Simulation summary

When Mg3HfZr5 (space group Cm) is calculated with PET-OMAD-S (machine-learned potential), the volume of the conventional unit cell is 403.1 Å³ and the number of atoms in the cell is 18.
We ran DFT (PBEsol) on hexagonal Ba3As2Bi (space group P-62m, No. 189) and found that its conventional cell volume (12 atoms) is 454.9 Å³.
When Al2BAs3 (space group P3m1) is calculated with PET-OMat-S (machine-learned potential), the conventional cell volume (6 atoms) is 122.4 Å³.
We ran MACE-MPA-0 (machine-learned potential) on Cu5ZnO6 (space group Amm2) and found that its unit cell volume (Z = 2) is 269.5 Å³ and its volume per atom is 11.23 Å³.
We ran DFT (PBE) on monoclinic Na2CN2 (space group C2/m, No. 12) and found that its unit cell volume is 134.3 Å³ and its number of formula units Z is 2.
We ran r2SCAN+rVV10 on hexagonal NaNbO2 (space group P63/mmc, No. 194) and found that its unit cell volume is 86.32 Å³ and its number of formula units Z is 2.
We ran r2SCAN meta-GGA on CaCo2Ge2 (space group P4/nmm) and found that its conventional cell volume is 160.5 Å³ and its number of formula units Z is 2.
We ran r2SCAN+U on monoclinic CaFe3Si4O12 (space group C2, No. 5) and found that its conventional cell volume (Z = 2) is 447.6 Å³.
We ran PET-OMat-S (machine-learned potential) on PtNiSi2 (space group Pmc21) and found that its unit-cell volume (8 atoms) is 109.6 Å³ and its volume per atom is 13.70 Å³.
We ran r2SCAN meta-GGA on tetragonal CaGaAlSe4 (space group I-4, No. 82) and found that its unit cell volume is 372.0 Å³ and its number of formula units Z is 2.
When Ga6BAs7 (space group R3m) is calculated with MACE-MPA-0 (machine-learned potential), the unit cell volume (hexagonal axes, 42 atoms) is 937.5 Å³ and the volume per atom is 22.32 Å³.
We ran r2SCAN+rVV10 on rhombohedral Cs6O(NO3)(N3)3 (space group R-3c, No. 167) and found that its unit cell volume (hexagonal axes, Z = 6) is 2701 Å³.
We ran r2SCAN+rVV10 on orthorhombic SbPO4 (space group Cmcm, No. 63) and found that its unit-cell volume (Z = 4) is 324.1 Å³.
When monoclinic Ag2ScRuO5 (space group P2/c, No. 13) is calculated with r2SCAN meta-GGA, the unit-cell volume (Z = 8) is 1030 Å³ and the volume per atom is 14.30 Å³.
When ZnCdGaAl3O8 (space group R3m) is calculated with r2SCAN+D3(BJ), the unit cell volume (hexagonal axes, 42 atoms) is 424.7 Å³.
When orthorhombic Ga4AsP3 (space group Amm2, No. 38) is calculated with HSE06 hybrid DFT, the unit cell volume is 354.8 Å³, the number of formula units Z is 2 and the volume per atom is 22.17 Å³.
We ran r2SCANh on trigonal Ag8ZnAl7O16 (space group P-3m1, No. 164) and found that its unit cell volume is 354.2 Å³, its number of atoms in the cell is 32 and its volume per atom is 11.07 Å³.
When HP-LaPtSn is calculated with r2SCAN meta-GGA, the cell volume V (9 atoms) is 215.2 Å³ and the volume per atom is 23.91 Å³.
When monoclinic Y2Ge2O7 (space group C2/m, No. 12) is calculated with DFT (PBEsol), the unit-cell volume is 308.1 Å³ and the number of atoms in the cell is 22.
We ran SevenNet-l3i5 (machine-learned potential) on tetragonal Bi2O2Se (space group I4/mmm, No. 139) and found that its volume of the unit cell is 190.9 Å³ and its number of atoms in the cell is 10.
We ran DFT (PBEsol) on B11 TiAg and found that its unit cell volume (4 atoms) is 66.29 Å³.
We ran r2SCAN+rVV10 on SrAgSb (space group P-62m) and found that its volume of the conventional unit cell is 241.9 Å³, its number of formula units Z is 3 and its volume per atom is 26.88 Å³.
We ran r2SCAN+rVV10 on hexagonal HgSnS2 (space group P63mc, No. 186) and found that its cell volume is 208.2 Å³, its number of atoms in the cell is 8 and its volume per atom is 26.02 Å³.
We ran SevenNet-l3i5 (machine-learned potential) on orthorhombic HfRhPtPd (space group Pmmm, No. 47) and found that its conventional cell volume (4 atoms) is 64.31 Å³.